DFT results

With DFT-r2SCAN, we obtain for AlCuZr (P-62m) a ⟨V_Bader⟩(Zr) of 15.2 Å^3, a ⟨V_Bader⟩(Cu) of 22.3 Å^3 and a ⟨V_Bader⟩(Al) of 12.1 Å^3.
With DFT-r2SCAN, we obtain for D022 Al3Ti a ⟨V_Bader⟩(Ti) of 12.2 Å^3 and a ⟨V_Bader⟩(Al) of 16.8 Å^3.
Calculations on CdLaKBr6 (P-31c) with r2SCAN+rVV10 yield a ⟨V_Bader⟩(K) of 22.1 Å^3, a ⟨V_Bader⟩(La) of 21.8 Å^3, a ⟨V_Bader⟩(Cd) of 17.0 Å^3 and a ⟨V_Bader⟩(Br) of 42.4 Å^3.
Calculations on Y4SiAs2Se (I-4m2) with DFT-r2SCAN yield a ⟨V_Bader⟩(Y) of 15.8 Å^3, a ⟨V_Bader⟩(Si) of 34.6 Å^3, a ⟨V_Bader⟩(As) of 33.7 Å^3 and a ⟨V_Bader⟩(Se) of 31.6 Å^3.